r²SCAN gives In6WO12 in R-3, no. 148 a cell volume (hexagonal axes) of 702.2 Å³ and a number of formula units Z of 3. r²SCAN gives Ga2MoO5 in C2/m, no. 12 a conventional cell volume (Z = 12) of 1139 Å³. revPBE predicts that RbOs2O6 in Fd-3m has a cell volume of 1081 Å³, a number of formula units Z of 8 and a volume per atom of 15.02 Å³. PBEsol gives GdY5Ag4Al2 in I4/mmm, no. 139 a cell volume of 552.6 Å³ and a number of atoms in the cell of 24. r2SCAN+SOC predicts that W4Mo in P-1, no. 2 has a volume of the conventional unit cell (5 atoms) of 79.37 Å³. r²SCAN predicts that Sc2Pt5Al in Pbam, no. 55 has a unit cell volume of 253.0 Å³ and a number of formula units Z of 2. PET-OMat-S (machine-learned potential) gives NbWMo4 in Cmm2 a volume of the conventional unit cell (12 atoms) of 194.8 Å³. PBEsol gives GdScTe2 in R-3m, no. 166 a unit cell volume (hexagonal axes, Z = 3) of 320.6 Å³. HSE06 gives Nb5Pd2 in I4/mmm a unit cell volume of 237.7 Å³ and a number of formula units Z of 2. r²SCAN predicts that Cs3Ag2Cl in P4/mmm, no. 123 has a cell volume V of 243.8 Å³ and a number of formula units Z of 1. r2SCAN+rVV10 gives CsV2Br6 in P-31m a conventional cell volume (Z = 1) of 311.3 Å³. PBE predicts that chromium mononitride (CrN) in P6_3/mmc, no. 194 (remark: doubtful) has a cell volume (Z = 2) of 32.46 Å³ and a volume per atom of 8.116 Å³. MACE-MPA-0 (machine-learned potential) gives Li2In2SiGe3O12 in P1 a cell volume V of 248.4 Å³ and a number of atoms in the cell of 20. PET-OMat-S (machine-learned potential) predicts that Nb2PtLi3 in Pmm2, no. 25 (remark: doubtful: it relaxed to a cell whose proportions differ from the given one's by over 8%) has a unit cell volume (Z = 1) of 97.57 Å³. SCAN predicts that CdTaNO2 in P4mm has a volume of the conventional unit cell of 66.11 Å³ and a number of formula units Z of 1. PET-OMat-S (machine-learned potential) gives SiGe in P-3m1, no. 164 a cell volume of 87.81 Å³ and a number of formula units Z of 2.